Calculated properties

1. GaSn$_{3}$Zr$_{5}$ (space group P6$_{3}$/mcm): r²SCAN mean phonon frequency (Zr) 157 cm-1, mean phonon frequency (Ga) 179 cm-1, mean phonon frequency (Sn) 132 cm-1
2. AsCdSbSn (space group Cc): r²SCAN+rVV10 mean phonon frequency (Cd) 97 cm-1, mean phonon frequency (Sn) 128 cm-1, mean phonon frequency (Sb) 120 cm-1, mean phonon frequency (As) 165 cm-1